| Formula | Space group | Functional | Result |
|---|---|---|---|
| CdMg2As2O8 | P-1, No. 2 | PBEsol | unit-cell volume (Z = 1) 168.0 Å³ |
| LaIrSi3 | I4mm | MACE-MPA-0 (machine-learned potential) | unit-cell volume 183.2 Å³; number of atoms in the cell 10 |
| Nb2W4Mo3 | P-3m1 | PET-OMAD-S (machine-learned potential) | unit-cell volume 143.4 Å³; number of formula units Z 1 |
| MoWS4 | P-6m2, No. 187 | PBE+D3(BJ) | unit-cell volume 104.0 Å³; number of atoms in the cell 6; volume per atom 17.33 Å³ |